[r2SCAN+rVV10] LiBa2AlGe2 in Ibam, #72: density = 4.72 g/cm³, formation energy ΔEcp relative to the most competing phases = -59 meV atom⁻¹, cohesive energy Ec = 3.63 eV per atom, total DOS at the Fermi energy = 0.08 per eV per atom
[r2SCAN meta-GGA] La3Ga3Al2SnO14 in P321, #150: density = 5.61 g/cm³, formation energy ΔEcp relative to the most competing phases = 18 meV atom⁻¹, cohesive energy Ec = 5.95 eV per atom
[r2SCAN+rVV10] BaAgNbSe4 in P2_1/m, #11: density = 5.42 g/cm³
[r2SCAN meta-GGA] Ca4ScAsS4 in I4/mmm, #139: density = 3.01 g/cm³, formation energy ΔEcp relative to the most competing phases = 45 meV atom⁻¹, cohesive energy Ec = 4.95 eV per atom
[r2SCAN+U] NiTeO3 (nickel tellurite) in P6_3, #173: density = 5.46 g/cm³, formation energy ΔEcp relative to the most competing phases = 33 meV atom⁻¹
[r2SCAN+rVV10] NiIn24Si11S36 in P1, #1: density = 3.99 g/cm³, formation energy ΔEcp relative to the most competing phases = 117 meV atom⁻¹, cohesive energy Ec = 3.78 eV per atom
[r2SCAN meta-GGA] FeCoSi2 in P2_1, #4: density = 6.63 g/cm³, formation energy ΔEcp relative to the most competing phases = -12 meV atom⁻¹, cohesive energy Ec = 5.08 eV per atom, total DOS at the Fermi energy = 0.14 per eV per atom
[GGA-PBEsol] SrSc2ZrO6 in P4/mmm, #123: density = 4.855 g/cm³, mean nearest-neighbour distance = 2.126 Å, a = 3.921 Å, unit cell dimension c = 8.116 Å, ⟨dNN⟩ (Sc site, 6-fold coordination) = 2.006 Å
[r2SCAN meta-GGA] GaO in Pnnm: density = 4.81 g/cm³, formation energy ΔEcp relative to the most competing phases = 36 meV atom⁻¹, cohesive energy Ec = 4.57 eV per atom
[r2SCAN meta-GGA] La8Ge5Te in I-4, #82: density = 6.33 g/cm³, formation energy ΔEcp relative to the most competing phases = 20 meV atom⁻¹, cohesive energy Ec = 4.86 eV per atom, total DOS at the Fermi energy = 0.78 per eV per atom
[r2SCAN+rVV10] Cs2HgSnSe4 in I-42m, #121: density = 5.69 g/cm³, formation energy ΔEcp relative to the most competing phases = 0 meV atom⁻¹, cohesive energy Ec = 2.97 eV per atom
[r2SCAN meta-GGA] Hf4AuInC2 in P-6m2, #187: density = 12.8 g/cm³
[r2SCAN meta-GGA] Pb7Hf3O20 in P2/c: density = 9.63 g/cm³, formation energy ΔEcp relative to the most competing phases = 16 meV atom⁻¹, cohesive energy Ec = 4.99 eV per atom
[r2SCAN meta-GGA] NiZrTe2 in P-3m1: density = 7.76 g/cm³, cohesive energy Ec = 4.35 eV per atom, total DOS at the Fermi energy = 0.31 per eV per atom
[r2SCAN meta-GGA] SrPbFeBiO6 in F-43m, #216 (remark: not the ground state; doubtful: the run may have ended in a false, metastable or unconverged electronic or spin state): density = 8.036 g/cm³, mean nearest-neighbour distance = 2.111 Å, a = 8.153 Å, ⟨dNN⟩ (Bi site, 6-fold coordination) = 2.200 Å
[r2SCAN meta-GGA] ThNH in Pnma, #62: density = 9.51 g/cm³, cohesive energy Ec = 5.74 eV per atom
[r2SCAN+rVV10] Mo3TaSe4Te4 in Pm: density = 7.524 g/cm³, mean nearest-neighbour distance = 2.607 Å, a = 5.996 Å, b = 3.462 Å, unit cell dimension c = 13.78 Å, β (conventional cell) = 91.90 degrees
[r2SCAN+rVV10] C8H24Cl6N2Re in Fm-3m, #225 (remark: elastically unstable): density = 1.71 g/cm³
[r2SCAN+rVV10] amorphous silicon magnesium oxynitride (Mg/(Si+Mg) = 0.07, N/(N+O) = 0.4) (remark: a learned potential made the glass): density = 2.645 g/cm³, E = 129.938 GPa, mean cationic coordination number ⟨CN⟩ = 4.013, bond length (mean) = 1.711 Å, ΔE_form = -2.099 eV per atom
[r2SCAN meta-GGA] Ba2HgTeO6 in R-3, #148: density = 7.63 g/cm³, formation energy ΔEcp relative to the most competing phases = -9 meV atom⁻¹, cohesive energy Ec = 4.31 eV per atom
[r2SCAN meta-GGA] TiMnNi2Pt2Al2 in P-4m2, #115: density = 10.1 g/cm³
[r2SCAN meta-GGA] Cu3GaO6 in I4_1/amd, #141: density = 5.68 g/cm³, formation energy ΔEcp relative to the most competing phases = 83 meV atom⁻¹, cohesive energy Ec = 4.06 eV per atom
[r2SCAN+rVV10] amorphous Ta0.58Pb0.31Ge0.11O1.98 (remark: a learned potential made the glass): density = 7.424 g/cm³, E = 57.394 GPa, mean cationic coordination number ⟨CN⟩ = 5.478, bond length (mean) = 2.119 Å, ΔE_form = -2.552 eV per atom
[r2SCAN meta-GGA] BaTiO3 (barium titanate) in P6_3/mmc, #194: density = 5.70 g/cm³, formation energy ΔEcp relative to the most competing phases = 32 meV atom⁻¹, cohesive energy Ec = 6.41 eV per atom; vs observed: BaTiO3 (P4mm): density = 6.017 g/cm³ (theoretical (fully dense) density)
[r2SCAN+rVV10] amorphous Ba34Ti7Te59 oxide (remark: a learned potential made the glass): density = 5.19 g/cm³
[GGA-PBEsol] Cr2C (dichromium carbide) in I4/mcm, #140: density = 7.337 g/cm³, mean nearest-neighbour distance = 2.112 Å, a = 4.844 Å, unit cell dimension c = 4.475 Å, ⟨dNN⟩ (Cr site, 4-fold coordination) = 2.112 Å
[GGA-PBEsol] Ti3PtCo2 in P4/mmm, #123: density = 9.401 g/cm³, mean nearest-neighbour distance = 2.569 Å, a = 2.835 Å, unit cell dimension c = 10.04 Å, ⟨dNN⟩ (Pt site, 14-fold coordination) = 2.897 Å
[r2SCAN+U] La4Ni3O8 (La438) in I4/mmm, #139: density = 6.87 g/cm³, formation energy ΔEcp relative to the most competing phases = 122 meV atom⁻¹
[r2SCAN+U] zinc-blende cobalt(II) oxide in F-43m, #216: density = 5.25 g/cm³, formation energy ΔEcp relative to the most competing phases = -69 meV atom⁻¹; vs observed: CoO (rock salt, Fm-3m): density = 6.44 g/cm³ (303 K, X-ray density)
[GGA-PBEsol] IrGe in Pnma, #62: density = 14.26 g/cm³, formation energy ΔEcp relative to the most competing phases = -5 meV atom⁻¹, total DOS at the Fermi energy = 0.56 per eV per atom
[r2SCAN meta-GGA] Mn2Ga2Ge in C2/m: density = 6.79 g/cm³, formation energy ΔEcp relative to the most competing phases = 96 meV atom⁻¹, cohesive energy Ec = 3.29 eV per atom, total DOS at the Fermi energy = 0.34 per eV per atom
[a learned potential] amorphous Si0.58Al0.42O1.79: density = 2.404 g/cm³, number density of atoms = 71.789 atoms/nm³, mean cationic coordination number = 4.095